DFT results

compound	symmetry	theory	result
Ca2SSe	P-6m2	DFT (LDA)	cell volume V 113.0 Å³; number of formula units Z 1
zinc-blende AlAs	F-43m	rev-vdW-DF2	cell volume V 187.8 Å³; number of formula units Z 4
B20 MnSi	P213	DFT-PBE	cell volume V (Z = 4) 92.86 Å³
K₂Sn₂CS	P3m1, No. 156	PET-MAD-S 1.6 (machine-learned potential)	cell volume V 152.2 Å³; number of atoms in the cell 6